Within r2SCAN+rVV10, Ta$_5$S$_8$ (space group P312) is found to have a mean net atomic charge of Ta from Bader analysis of 1.66 e and a mean net atomic charge of S from Bader analysis of -1.04 e. Within r2SCAN+rVV10, PdAgSb$_6$ (space group C2/m) is found to have a mean net atomic charge of Pd from Bader analysis of -0.49 e, a mean net atomic charge of Ag from Bader analysis of -0.15 e and a mean net atomic charge of Sb from Bader analysis of 0.11 e. La$_4$NiSn$_8$ (space group Pmm2) was studied in r²SCAN, where its mean net atomic charge of La from Bader analysis equals 1.41 e, its mean net atomic charge of Ni from Bader analysis equals -0.61 e and its mean net atomic charge of Sn from Bader analysis equals -0.63 e. Within r²SCAN, Y$_6$Rh$_2$Ge (space group Immm) is found to have a mean net atomic charge of Y from Bader analysis of 1.18 e, a mean net atomic charge of Rh from Bader analysis of -2.39 e and a mean net atomic charge of Ge from Bader analysis of -2.28 e. Mg$_2$MoPd$_9$ (space group P4/mmm) was studied in r²SCAN, where its mean net atomic charge of Mg from Bader analysis equals 1.61 e, its mean net atomic charge of Mo from Bader analysis equals 1.09 e and its mean net atomic charge of Pd from Bader analysis equals -0.48 e. Ag$_5$Zn$_4$ (space group I4/mmm) was studied in r²SCAN, where its mean net atomic charge of Ag from Bader analysis equals -0.20 e and its mean net atomic charge of Zn from Bader analysis equals 0.25 e. Within r2SCAN+rVV10, AuGeTe (space group P21/c) is found to have a mean net atomic charge of Au from Bader analysis of -0.36 e, a mean net atomic charge of Ge from Bader analysis of 0.49 e and a mean net atomic charge of Te from Bader analysis of -0.13 e. Y3Mg3Ag2 (space group P-62m) was studied in r²SCAN, where its mean net atomic charge of Y from Bader analysis equals 1.43 e, its mean net atomic charge of Mg from Bader analysis equals 0.33 e and its mean net atomic charge of Ag from Bader analysis equals -2.63 e. Sc6SnP2Se3 (space group C2/m) was studied in r²SCAN, where its mean net atomic charge of Sc from Bader analysis equals 1.63 e, its mean net atomic charge of Sn from Bader analysis equals -1.63 e, its mean net atomic charge of P from Bader analysis equals -1.92 e and its mean net atomic charge of Se from Bader analysis equals -1.44 e. Mg$_2$MnB$_6$ (space group Pbam) was studied in r²SCAN, where its mean net atomic charge of Mg from Bader analysis equals 1.70 e, its mean net atomic charge of Mn from Bader analysis equals 0.75 e and its mean net atomic charge of B from Bader analysis equals -0.69 e. Within r²SCAN, ScZr2Rh3 (space group P4/mmm) is found to have a mean net atomic charge of Sc from Bader analysis of 1.58 e, a mean net atomic charge of Zr from Bader analysis of 1.58 e and a mean net atomic charge of Rh from Bader analysis of -1.58 e. NbON (space group P1) was studied in r²SCAN, where its mean net atomic charge of Nb from Bader analysis equals 2.66 e, its mean net atomic charge of O from Bader analysis equals -1.20 e and its mean net atomic charge of N from Bader analysis equals -1.46 e. CaSn3S4 (space group Pm) was studied in r2SCAN+rVV10, where its mean net atomic charge of Ca from Bader analysis equals 1.54 e, its mean net atomic charge of Sn from Bader analysis equals 1.02 e and its mean net atomic charge of S from Bader analysis equals -1.15 e. Within r²SCAN, scheelite-type EuMoO$_4$ is found to have a mean net atomic charge of Eu from Bader analysis of 1.83 e, a mean net atomic charge of Mo from Bader analysis of 2.68 e and a mean net atomic charge of O from Bader analysis of -1.13 e. Ba$_{12}$Ag$_6$Ga (space group Im$\bar{3}$) was studied in r²SCAN, where its mean net atomic charge of Ba from Bader analysis equals 0.87 e, its mean net atomic charge of Ag from Bader analysis equals -1.24 e and its mean net atomic charge of Ga from Bader analysis equals -2.16 e. Within r²SCAN, Pd$_3$Pt$_3$Ge$_2$ (space group Pmmm) is found to have a mean net atomic charge of Pd from Bader analysis of -0.06 e, a mean net atomic charge of Pt from Bader analysis of -0.39 e and a mean net atomic charge of Ge from Bader analysis of 0.68 e.